formula; symmetry; case; theory; result
ScZrSnC; P-3m1; -; DFT-r2SCAN; "nearest-neighbour bond length d(Sc–C) 2.29 angstrom; nearest-neighbour bond length d(Zr–C) 2.32 angstrom; nearest-neighbour bond length d(Zr–Sn) 3.11 angstrom"
Sr2CuCrO3S; P4/nmm; (100) surface plane, 7.7 Å film; DFT-PBEsol; surface energy γ 0.91 J/m2